| crystal | space group | theory | low-frequency dielectric constant |
|---|---|---|---|
| PbFCl-type CaBrF | P4/nmm | r²SCAN+rVV10 | 7.8 |